DFT results

With r²SCAN+U, we obtain for Ba3 Fe2 Nb1 O9 in P-3m1 a total magnetic moment per atom of 0.60 μB per atom.

Calculations on NiTi4S8 in R-3m with r²SCAN yield a total magnetic moment per atom of 0.02 μB per atom.